First-principles data

According to r2SCAN+U, LiFeTiO4 [Pnma] has a conventional cell volume (Z = 4) of 303.5 Å³ and a volume per atom of 10.84 Å³.
According to r²SCAN, Li12 Mg3 N14 Zr6 [P-3] has a conventional cell volume (35 atoms) of 360.9 Å³ and a volume per atom of 10.31 Å³.
At the PBEsol+D3 level, Al2 P2 Sr1 [P6_3/mmc] shows a conventional cell volume of 220.5 Å³, a number of formula units Z of 2 and a volume per atom of 22.05 Å³.
At the HSE06 level, Ti3C2O [C2/m] shows a conventional cell volume of 236.6 Å³ and a number of formula units Z of 4.
At the PBEsol level, Al6 As2 P1 Sb3 [Cm] (remark: doubtful: it relaxed to a cell whose proportions differ from the given one's by over 8%) shows a conventional cell volume (24 atoms) of 609.9 Å³ and a volume per atom of 25.41 Å³.
At the r2SCAN+D3(BJ) level, Cl2 Y1 Zr1 [R3m] shows a conventional cell volume (hexagonal axes, Z = 3) of 299.7 Å³.
At the r²SCAN level, Si2O3Br2 [C2] shows a conventional cell volume (Z = 4) of 610.4 Å³.
At the r2SCAN+rVV10 level, Cu3 Se2 [P-42_1m] shows a conventional cell volume of 170.6 Å³, a number of atoms in the cell of 10 and a volume per atom of 17.06 Å³.